Computed values

According to MS1, Ba<sub>2</sub>Pb<sub>2</sub>Hf<sub>3</sub>ZrO<sub>12</sub> in P-4m2 (remark: doubtful) has a hole effective mass (harmonic mean over directions) of 1.601 m₀.
According to r2SCAN+D4, AgZn<sub>2</sub>AlS<sub>2</sub>O<sub>2</sub> in Fmm2 has a hole effective mass (harmonic mean over directions) of 0.685 m₀, a highest Γ-point phonon frequency of the simulation cell of 723.5 cm-1 and a mixing energy relative to AgZn<sub>2</sub>AlS<sub>4</sub> and AgZn<sub>2</sub>AlO<sub>4</sub> in the I-42m structure of 63.30 meV per atom.
At the DFT (PBEsol) level, LiSrBi in P63/mmc shows a hole effective mass (harmonic mean over directions) of 0.094 m₀, a G<sub>Hill</sub> of 26.50 GPa, a Young's modulus (Voigt–Reuss–Hill average) of 62.34 GPa, an elastic tensor component C<sub>11</sub> of 75.91 GPa and an elastic tensor component C<sub>12</sub> of 13.20 GPa.
According to DFT (PBEsol), Na<sub>3</sub>LiH<sub>4</sub>S<sub>4</sub> in P1 (remark: doubtful) has a hole effective mass (harmonic mean over directions) of 1.636 m₀.